r²SCAN run on SmZrF7 (P21) (remark: signs depend on the cell's orientation) finished: r61 = 0.08 pm/V, r63 = 0.03 pm/V
r²SCAN run on Ba2In6PtRh (#71) finished: DOS at EF with SOC = 0.36 per eV per atom
HSE06 + SOC run on Te2Se (P63mc), electrons finished: peak thermoelectric power factor per relaxation time at 600 K = 19 ×10¹⁰ W/(m K² s), peak thermoelectric power factor per relaxation time at 900 K = 31 ×10¹⁰ W/(m K² s)
r2SCAN+U run on O8S2V (#1) finished: me* (DOS) = 8.0 m_0, electron effective density of states (Nc) at room temperature = 5.7e+20 per cm³, splitting between the lowest CB and the next like-spin CB = 0.02 eV, energy separation to the opposite-spin conduction band minimum = 0.93 eV, valence-band hole effective mass = 16 m_0, hole density-of-states effective mass = 8.0 m_0